First-principles data

Compound	Symmetry	Method	Remark	Calculated optical absorption onset relative to Eg [eV]	Threshold energy for direct absorption of 10 per micrometer [eV]	α at 589 nm (direct transitions only) [per μm]	Theoretical maximum power conversion efficiency of a 0.5 μm thick solar cell from direct absorption [%]
cesium dysprosium telluride (CsDyTe₄)	No. 125	r2SCAN+rVV10 shifted to the HSE06 gap	4f levels left out	1.25	2.02	11	5.7
K₂Ga₃ intermetallic	No. 139	r2SCAN shifted to the HSE06 gap	-	0.26	1.43	55	19.7